Mg3Ag5In [P63/mcm]; r2SCAN; L*: 89; a* coordinate in CIELAB color space: 0.00; b*: 0.00; CIELAB chroma C*: 0.00
Ba2AgO2Br [R-3m, #166]; r2SCAN; lowest zone-center optical phonon frequency (negative if imaginary): 42.66 cm⁻¹; Tr(κ_L)/3 at 300 K: 3.667 W/m·K; lattice contribution to the thermal conductivity normal to the c axis at 300 K: 3.770 W/m·K; lattice thermal conductivity in the c direction at 300 K: 3.462 W/m·K; isotropic average of the lattice thermal conductivity tensor at 300 K in the absence of isotopic disorder: 3.691 W/m·K
Y3Te4 [Pbam, #55]; r²SCAN+rVV10; unscreened intraband plasma energy: 2.18 eV; lowest bare plasma energy over all polarisations: 1.67 eV; position of the lowest plasmon resonance: 15.81 eV; interband absorption edge: 0.47 eV; percentage of solar radiation absorbed by an opaque slab: 73 %; daylight transmittance of a 10 nm film: 65 %
KEu4F10 [I4/m, #87]; HSE06; calculated energy gap for one spin direction: 9.09 eV
KSrSiTe3 [Cmce]; r2SCAN; E_form: -1.11 eV atom⁻¹
Y2Ni3RuGa4 [P-4m2, #115]; r2SCAN (remark: metallic, and in good metals electrons carry most of the heat); Pugh's ductility index (B/G): 3.09; longitudinal sound velocity v_L: 4.92 km/s; transverse speed of sound: 2.34 km/s; average sound velocity: 2.63 km/s; Debye temperature θ_D: 308 K; minimal lattice thermal conductivity (k_min): 0.83 W/m·K
PdNiCuSi [I-4m2]; r2SCAN; density: 8.860 g/cm^3; mean nearest-neighbor separation: 2.539 angstrom; lattice parameter a: 3.749 angstrom; c: 6.849 angstrom; average Si-site bond length (12 nearest neighbors): 2.576 angstrom
Tl2U2O7 [C2/m]; r2SCAN; m_e*: 3.90 m_e
Pnma SrCO3(001) on P63/mmc InGaO3(0001); r²SCAN+rVV10 with HSE06 band edges; barrier height for holes going from SrCO3 to InGaO3: 0.38 eV; barrier height for electrons going from InGaO3 to SrCO3: 3.48 eV
Cs2NaInCl6 [Fm-3m]; PBEsol; E_form: -1.74 eV atom⁻¹
La2FeIrPd2Sb4 [P21/m], 2 + 2 superlattice; r2SCAN; volume per atom: 21.8 Å³/atom
CeCu2NpO2S2 [P4mm, #99]; r2SCAN; magnitude of C_Q(O): 0.525 MHz; frequency of the uppermost O NQR line: 0.152 MHz